Computed values

r²SCAN run on Na5HCl2F2 (C2/m, #12) (remark: doubtful: the cell and its end members may not have kept one structure) finished: energy of mixing from Na5HF4 and Na5HCl4 in the C2/m structure = 57.53 meV/atom